Computed values

With DFT (r2SCAN), we obtain for dolomite CaMg(CO3)2 (R-3, rhombohedral) an average Bader volume per Ca atom of 11.9 Å³, an average Bader volume per Mg atom of 4.7 Å³, an average Bader volume per C atom of 3.0 Å³ and an average Bader volume per O atom of 14.0 Å³.

With DFT (r2SCAN), we obtain for CaAgAu2 (P4/mmm, tetragonal) an average Bader volume per Ca atom of 12.8 Å³, an average Bader volume per Ag atom of 17.7 Å³ and an average Bader volume per Au atom of 25.4 Å³.

With DFT (r2SCAN), we obtain for LuF3 (P-3m1) an average Bader volume per Lu atom of 11.4 Å³ and an average Bader volume per F atom of 14.6 Å³.

Calculations on Cs2Th(BO3)2 (R-3m, rhombohedral) with DFT (r2SCAN) yield an average Bader volume per Cs atom of 32.6 Å³, an average Bader volume per Th atom of 18.3 Å³, an average Bader volume per B atom of 1.8 Å³ and an average Bader volume per O atom of 17.3 Å³.

With r2SCAN+rVV10, we obtain for BaAlBrCl4 (C2/m, monoclinic) an average Bader volume per Ba atom of 27.3 Å³, an average Bader volume per Al atom of 4.5 Å³, an average Bader volume per Br atom of 44.1 Å³ and an average Bader volume per Cl atom of 34.6 Å³.

With DFT (r2SCAN), we obtain for Y4Au3Zn (Pmm2, orthorhombic) an average Bader volume per Y atom of 16.7 Å³, an average Bader volume per Au atom of 32.0 Å³ and an average Bader volume per Zn atom of 27.0 Å³.

Calculations on M-ErTaO4 with DFT (r2SCAN) yield an average Bader volume per Er atom of 12.0 Å³, an average Bader volume per Ta atom of 9.5 Å³ and an average Bader volume per O atom of 12.6 Å³.

With DFT (r2SCAN), we obtain for Ni4Pt (I4/m) an average Bader volume per Ni atom of 10.4 Å³ and an average Bader volume per Pt atom of 16.6 Å³.

With DFT (r2SCAN), we obtain for Pt2Ga2Al (P-3m1, trigonal) an average Bader volume per Pt atom of 24.1 Å³, an average Bader volume per Ga atom of 13.3 Å³ and an average Bader volume per Al atom of 5.9 Å³.

With DFT (r2SCAN), we obtain for Rb3Eu(PO4)2 (P-3m1, trigonal) an average Bader volume per Rb atom of 25.3 Å³, an average Bader volume per Eu atom of 15.3 Å³, an average Bader volume per P atom of 2.8 Å³ and an average Bader volume per O atom of 17.0 Å³.

With DFT (r2SCAN), we obtain for Sc5Pt4Si6 (Immm, orthorhombic) an average Bader volume per Sc atom of 10.9 Å³, an average Bader volume per Pt atom of 23.7 Å³ and an average Bader volume per Si atom of 16.5 Å³.

With r2SCAN+rVV10, we obtain for Pb2MgSnS5 (Cmc2_1, orthorhombic) an average Bader volume per Pb atom of 24.4 Å³, an average Bader volume per Mg atom of 5.9 Å³, an average Bader volume per Sn atom of 17.5 Å³ and an average Bader volume per S atom of 28.4 Å³.

With DFT (r2SCAN), we obtain for RhAg8 (I4/mmm) an average Bader volume per Rh atom of 17.6 Å³ and an average Bader volume per Ag atom of 16.7 Å³.

Calculations on BaPt2In2 (C2/c, monoclinic) with DFT (r2SCAN) yield an average Bader volume per Ba atom of 27.5 Å³, an average Bader volume per Pt atom of 26.5 Å³ and an average Bader volume per In atom of 24.2 Å³.

With r2SCAN+rVV10, we obtain for RbHg2TcBr8 (P-1, triclinic) an average Bader volume per Rb atom of 29.9 Å³, an average Bader volume per Hg atom of 23.5 Å³, an average Bader volume per Tc atom of 14.4 Å³ and an average Bader volume per Br atom of 34.9 Å³.

With r2SCAN+U, we obtain for MoSiP3O11 (R-3c) an average Bader volume per Mo atom of 12.7 Å³, an average Bader volume per Si atom of 2.7 Å³, an average Bader volume per P atom of 2.8 Å³ and an average Bader volume per O atom of 16.4 Å³.

With DFT (r2SCAN), we obtain for Sc6RuTe2 (P-62m, hexagonal) an average Bader volume per Sc atom of 14.0 Å³, an average Bader volume per Ru atom of 39.5 Å³ and an average Bader volume per Te atom of 37.7 Å³.

With r2SCAN+rVV10, we obtain for AuGaBr5 (C2/c, monoclinic) an average Bader volume per Au atom of 24.2 Å³, an average Bader volume per Ga atom of 13.1 Å³ and an average Bader volume per Br atom of 36.1 Å³.

Calculations on V5O12 (P2_1/c, monoclinic) with r2SCAN+U yield an average Bader volume per V atom of 7.3 Å³ and an average Bader volume per O atom of 16.7 Å³.

With r2SCAN+rVV10, we obtain for C9H16N2O3 (P-1, triclinic) an average Bader volume per C atom of 7.3 Å³, an average Bader volume per H atom of 6.1 Å³, an average Bader volume per O atom of 16.9 Å³ and an average Bader volume per N atom of 11.3 Å³.

Calculations on KInI2 (P4/mmm, tetragonal) with r2SCAN+rVV10 yield an average Bader volume per K atom of 22.5 Å³, an average Bader volume per In atom of 32.9 Å³ and an average Bader volume per I atom of 55.9 Å³.

Calculations on BiGeTe3 (P-31m, trigonal) with r2SCAN+rVV10 yield an average Bader volume per Bi atom of 27.3 Å³, an average Bader volume per Ge atom of 20.0 Å³ and an average Bader volume per Te atom of 41.0 Å³.

With DFT (r2SCAN), we obtain for CaPdAsO6 (P312, trigonal) an average Bader volume per Ca atom of 12.2 Å³, an average Bader volume per Pd atom of 10.7 Å³, an average Bader volume per As atom of 5.8 Å³ and an average Bader volume per O atom of 13.4 Å³.

With DFT (r2SCAN), we obtain for Sr2Pt4CuAs3 (P-4m2, tetragonal) an average Bader volume per Sr atom of 17.5 Å³, an average Bader volume per Pt atom of 22.8 Å³, an average Bader volume per Cu atom of 13.6 Å³ and an average Bader volume per As atom of 18.2 Å³.

Calculations on MoGaAl (P-1, triclinic) with DFT (r2SCAN) yield an average Bader volume per Mo atom of 20.7 Å³, an average Bader volume per Ga atom of 15.3 Å³ and an average Bader volume per Al atom of 9.5 Å³.

Calculations on Sc2Ru2Al (Immm, orthorhombic) with DFT (r2SCAN) yield an average Bader volume per Sc atom of 11.2 Å³, an average Bader volume per Ru atom of 27.6 Å³ and an average Bader volume per Al atom of 10.2 Å³.

Calculations on ZrTiRu (Imma, orthorhombic) with DFT (r2SCAN) yield an average Bader volume per Zr atom of 15.9 Å³, an average Bader volume per Ti atom of 12.7 Å³ and an average Bader volume per Ru atom of 23.7 Å³.

Calculations on Sc5Mg2Pd2Ag (P4/mbm, tetragonal) with DFT (r2SCAN) yield an average Bader volume per Sc atom of 14.2 Å³, an average Bader volume per Mg atom of 17.2 Å³, an average Bader volume per Pd atom of 37.7 Å³ and an average Bader volume per Ag atom of 35.6 Å³.

Calculations on W3Cr13 (Amm2, orthorhombic) with DFT (r2SCAN) yield an average Bader volume per W atom of 17.7 Å³ and an average Bader volume per Cr atom of 12.4 Å³.

With DFT (r2SCAN), we obtain for CoS (P6_3/m, hexagonal) an average Bader volume per Co atom of 12.1 Å³ and an average Bader volume per S atom of 23.6 Å³.

Calculations on In2W3O12 (Pbcn) with DFT (r2SCAN) yield an average Bader volume per In atom of 11.3 Å³, an average Bader volume per W atom of 12.1 Å³ and an average Bader volume per O atom of 18.7 Å³.

With r2SCAN+rVV10, we obtain for Ti2NbS6 (C2/m, monoclinic) an average Bader volume per Ti atom of 8.7 Å³, an average Bader volume per Nb atom of 11.9 Å³ and an average Bader volume per S atom of 24.9 Å³.